Simulation summary

At the r²SCAN level, orthorhombic Au2PtMn6 (Fmmm) shows a magnetic moment of 0.00 μB per formula unit.
According to r²SCAN, trigonal Ni2Mg5O8 (P-3m1) has a total spin moment per formula unit of 0.00 μB.
According to r2SCAN+rVV10, hexagonal Nb6TlTe3S5 (P-6) has a net moment of 0.00 μB/formula unit.
According to r²SCAN, tetragonal Sn2NiTe2F2 (P-4m2) has a total spin moment of 0.00 μB/formula unit.